Crystal & Space group & Functional & Result \\
\hline
TiPdSi & P63mc & DFT (r2SCAN) & unit cell volume 91.16 Å³; number of formula units Z 2; volume per atom 15.19 Å³ \\
La2GeSiO7 & Cm & DFT (PBE) & unit cell volume (22 atoms) 342.6 Å³; volume per atom 15.57 Å³ \\
Tc2PdPtO8 & P-1 & DFT (r2SCAN) & unit cell volume 131.1 Å³; number of formula units Z 1 \\
LiMn6Sn6 & P6/mmm & DFT (r2SCAN) & unit cell volume 248.9 Å³; number of atoms in the cell 13 \\